Computed values

At the DFT (r2SCAN) level, Na3Pa2NbN6 (space group C2/m) shows an average electron effective mass of 1.10 m_e.
At the DFT (r2SCAN) level, a C_{Ge}-Ga_{Ge} pair in Ge-I shows a lowest energy found at a separation of 4.01 Å relative to the nearest-neighbor pair (charge state -1) of 0.28 eV, a lowest energy found at a separation of 4.71 Å relative to the nearest-neighbor pair (charge state -1) of 0.35 eV and a lowest energy found at a separation of 5.68 Å relative to the nearest-neighbor pair (charge state -1) of 0.32 eV.